Simulation summary

Within r2SCAN+rVV10, LaTeCl [P4/nmm] is found to have a Fröhlich coupling α of the electrons of 1.18 and a binding of the electrons' large polaron of 28.3 meV.
ReAuO$_4$ [Cmcm] was studied in DFT-r2SCAN, where its Fröhlich coupling α of the electrons equals 1.47, its binding of the electrons' large polaron equals 81.1 meV, its Fröhlich coupling α of the holes equals 1.06 and its binding of the holes' large polaron equals 58.8 meV.
Within DFT-r2SCAN, LiRbO [Pnma] is found to have a Fröhlich coupling α of the electrons of 3.22, a binding of the electrons' large polaron of 123.3 meV, an electronic permittivity behind the polarons of 2.95, a static permittivity behind the polarons of 10.6 and a mean energy of the longitudinal polar phonons of 37 meV.
TaBiRa$_2$O$_6$ [I4/m] was studied in DFT-r2SCAN, where its Fröhlich coupling α of the electrons equals 2.36 and its binding of the electrons' large polaron equals 162.5 meV.
Within DFT-r2SCAN, rhombohedral double perovskite TaBiBa$_2$O$_6$ is found to have a Fröhlich coupling α of the electrons of 2.06, a binding of the electrons' large polaron of 142.3 meV, an electronic permittivity behind the polarons of 5.14 and a mean energy of the longitudinal polar phonons of 67 meV.
Mg2Zn3Se5 [R3m] was studied in DFT-PBE, where its Fröhlich coupling α of the electrons equals 0.42, its binding of the electrons' large polaron equals 13.3 meV, its Fröhlich coupling α of the holes equals 1.24, its binding of the holes' large polaron equals 40.8 meV, its electronic permittivity behind the polarons equals 6.18 and its static permittivity behind the polarons equals 9.4.
Within r2SCAN+rVV10, MgAl2Se4 [R-3m] is found to have a Fröhlich coupling α of the electrons of 0.57, a binding of the electrons' large polaron of 22.9 meV, a mean energy of the longitudinal polar phonons of 40 meV and a static permittivity behind the polarons of 8.2.
Within DFT-r2SCAN, LiAgSe [F-43m] is found to have a Fröhlich coupling α of the electrons of 0.49, a binding of the electrons' large polaron of 14.1 meV, a Fröhlich coupling α of the holes of 1.16, a binding of the holes' large polaron of 33.5 meV, a mean energy of the longitudinal polar phonons of 28 meV and an electronic permittivity behind the polarons of 7.25.
Within DFT-r2SCAN, PdK$_2$C$_2$ [P$\bar{3}$m1] is found to have a Fröhlich coupling α of the electrons of 2.04, a binding of the electrons' large polaron of 35.5 meV, a Fröhlich coupling α of the holes of 4.30, a binding of the holes' large polaron of 86.5 meV, a mean energy of the longitudinal polar phonons of 16 meV and an electronic permittivity behind the polarons of 4.94.
Within DFT-r2SCAN, Ga3AlO6 [R3] is found to have a Fröhlich coupling α of the electrons of 1.33, a binding of the electrons' large polaron of 114.4 meV, a Fröhlich coupling α of the holes of 3.69, a binding of the holes' large polaron of 328.7 meV, an electronic permittivity behind the polarons of 3.75 and a static permittivity behind the polarons of 13.1.
AlAgSe$_2$ [P$\bar{4}$m2] was studied in DFT-r2SCAN, where its Fröhlich coupling α of the electrons equals 0.37, its binding of the electrons' large polaron equals 12.4 meV, its Fröhlich coupling α of the holes equals 0.87, its binding of the holes' large polaron equals 29.5 meV, its mean energy of the longitudinal polar phonons equals 34 meV and its electronic permittivity behind the polarons equals 6.12.
Within DFT-r2SCAN, Zn$_3$HgSe$_4$ [P$\bar{4}$3m] is found to have a Fröhlich coupling α of the electrons of 0.41, a binding of the electrons' large polaron of 8.8 meV, a Fröhlich coupling α of the holes of 1.15, a binding of the holes' large polaron of 25.2 meV, a mean energy of the longitudinal polar phonons of 22 meV and an electronic permittivity behind the polarons of 7.47.
Within DFT-r2SCAN, PbGeBrF$_3$ [P3m1] is found to have a Fröhlich coupling α of the electrons of 3.15, a binding of the electrons' large polaron of 85.3 meV, a Fröhlich coupling α of the holes of 4.41, a binding of the holes' large polaron of 122.7 meV, an electronic permittivity behind the polarons of 4.04 and a static permittivity behind the polarons of 20.1.
NaCl-type BaO was studied in DFT-r2SCAN, where its Fröhlich coupling α of the electrons equals 2.92, its binding of the electrons' large polaron equals 152.3 meV, its Fröhlich coupling α of the holes equals 4.78, its binding of the holes' large polaron equals 257.4 meV, its electronic permittivity behind the polarons equals 3.88 and its static permittivity behind the polarons equals 59.3.
Within DFT-r2SCAN, RbNaZn3O4 [Cm] is found to have a Fröhlich coupling α of the electrons of 1.48, a binding of the electrons' large polaron of 79.0 meV, a Fröhlich coupling α of the holes of 4.97, a binding of the holes' large polaron of 276.8 meV, a mean energy of the longitudinal polar phonons of 53 meV and an electronic permittivity behind the polarons of 3.73.
Within r2SCAN+rVV10, AgRbTe [P4/nmm] is found to have a Fröhlich coupling α of the electrons of 0.96, a binding of the electrons' large polaron of 13.9 meV, a static permittivity behind the polarons of 10.5 and a mean energy of the longitudinal polar phonons of 14 meV.
Within DFT-r2SCAN, beta-CrHgO$_4$ is found to have a Fröhlich coupling α of the electrons of 3.40, a binding of the electrons' large polaron of 145.3 meV, a Fröhlich coupling α of the holes of 2.92, a binding of the holes' large polaron of 119.6 meV, a mean energy of the longitudinal polar phonons of 39 meV and an electronic permittivity behind the polarons of 4.66.
Within r2SCAN+rVV10, BeRb$_2$Se$_2$ [Ibam] is found to have a Fröhlich coupling α of the electrons of 1.56, a binding of the electrons' large polaron of 39.5 meV, a Fröhlich coupling α of the holes of 3.75, a binding of the holes' large polaron of 94.9 meV, a mean energy of the longitudinal polar phonons of 25 meV and a static permittivity behind the polarons of 7.1.
Within DFT-r2SCAN, perovskite NaSbO$_3$ [Pnma] is found to have a Fröhlich coupling α of the electrons of 1.77, a binding of the electrons' large polaron of 122.2 meV, a Fröhlich coupling α of the holes of 5.33, a binding of the holes' large polaron of 389.5 meV, a mean energy of the longitudinal polar phonons of 67 meV and an electronic permittivity behind the polarons of 3.89.
Within DFT-r2SCAN, RhGaO$_3$ [R3c] is found to have a Fröhlich coupling α of the electrons of 1.06, a binding of the electrons' large polaron of 61.6 meV, a Fröhlich coupling α of the holes of 1.27, a binding of the holes' large polaron of 74.9 meV, a mean energy of the longitudinal polar phonons of 58 meV and an electronic permittivity behind the polarons of 7.60.
CsYTe2 [P3m1] was studied in r2SCAN+rVV10, where its Fröhlich coupling α of the electrons equals 1.68, its binding of the electrons' large polaron equals 34.2 meV, its mean energy of the longitudinal polar phonons equals 20 meV and its static permittivity behind the polarons equals 11.3.
BaRbP [Pnma] was studied in r2SCAN+rVV10, where its Fröhlich coupling α of the electrons equals 1.08, its binding of the electrons' large polaron equals 28.3 meV, its mean energy of the longitudinal polar phonons equals 26 meV and its static permittivity behind the polarons equals 12.5.